Simulation summary

compound	symmetry	functional	result
ScAuSi	P63mc	r2SCAN	unit cell volume (6 atoms) 106.7 Å³; volume per atom 17.78 Å³
MgRh6Cu	C2/m	PBEsol	unit cell volume (Z = 2) 217.7 Å³
RhPtBe2	P4/mmm	r2SCAN	unit cell volume 43.48 Å³; number of atoms in the cell 4
ScHf3N2S2	P3m1	r2SCAN+SOC	unit cell volume (Z = 1) 114.4 Å³
Cs2PtCl3Br3	R3m	PBE	unit cell volume (hexagonal axes) 957.3 Å³; number of formula units Z 3
Ti3MoAl4	C2/m	PET-OMAD-S (machine-learned potential)	unit cell volume (Z = 2) 246.5 Å³
MgY4Te5	I4/m	PET-OMat-S (machine-learned potential)	unit cell volume 579.3 Å³; number of atoms in the cell 20; volume per atom 28.96 Å³
ZnRuP2	R3m	PBEsol	unit cell volume (hexagonal axes) 221.0 Å³; number of atoms in the cell 12